DFT results

Q: What does r2SCAN+rVV10 give for SnSeS (Pmn21)?
A: The unit cell volume (12 atoms) is 297.2 Å³.